* Ce5Mg8Ge8 in C2/m: DFT (r2SCAN) smallest germanium–germanium separation d_min 2.59 Å, first-neighbor distance r(Mg–Ge) 2.62 Å, first-neighbor distance r(Ce–Ge) 3.07 Å
* Y5BiP4 in R-3m: DFT (r2SCAN) first-neighbor distance r(Y–P) 2.80 Å, first-neighbor distance r(Y–Bi) 3.15 Å
* Ba2Cu3 in R-3m: DFT (r2SCAN) smallest copper–copper separation d_min 2.57 Å, first-neighbor distance r(Ba–Cu) 3.28 Å
* Sc3Cu8Zn in R3m: DFT (r2SCAN) smallest copper–copper separation d_min 2.43 Å, first-neighbor distance r(Sc–Cu) 2.78 Å, first-neighbor distance r(Cu–Zn) 2.81 Å
* C17H14ClNO5 in P-1: r2SCAN+rVV10 first-neighbor distance r(H–N) 1.03 Å, first-neighbor distance r(C–H) 1.08 Å, first-neighbor distance r(C–O) 1.21 Å, smallest carbon–carbon separation d_min 1.33 Å, first-neighbor distance r(C–Cl) 1.74 Å
* ordered Mg1.5Zn3.5Ag in R-3m: DFT (r2SCAN) smallest zinc–zinc separation d_min 2.54 Å, first-neighbor distance r(Ag–Zn) 2.69 Å, first-neighbor distance r(Mg–Ag) 2.97 Å, first-neighbor distance r(Mg–Zn) 2.97 Å
* FrSi(P2O7)F in P21: DFT (r2SCAN) first-neighbor distance r(P–O) 1.48 Å, first-neighbor distance r(Si–F) 1.67 Å, first-neighbor distance r(Fr–F) 3.11 Å
* Fr2AgNbS4 in Fddd: r2SCAN+rVV10 first-neighbor distance r(Nb–S) 2.30 Å, first-neighbor distance r(Ag–S) 2.53 Å, first-neighbor distance r(Fr–S) 3.58 Å
* Zr2NiPdCu2Al2 in P-4m2: DFT (r2SCAN) first-neighbor distance r(Zr–Cu) 2.65 Å, first-neighbor distance r(Zr–Ni) 2.65 Å, first-neighbor distance r(Cu–Al) 2.68 Å, first-neighbor distance r(Ni–Al) 2.68 Å, first-neighbor distance r(Pd–Al) 2.71 Å
* Na3SeF in Pm-3m: DFT (r2SCAN) first-neighbor distance r(Na–F) 2.24 Å, first-neighbor distance r(Na–Se) 3.17 Å
* K3Rh2Cl9 in P63/mmc: r2SCAN+rVV10 first-neighbor distance r(Rh–Cl) 2.30 Å, first-neighbor distance r(K–Cl) 3.26 Å
* Sc8Ni2Pt in C2/m: DFT (r2SCAN) first-neighbor distance r(Sc–Ni) 2.50 Å, first-neighbor distance r(Sc–Pt) 2.78 Å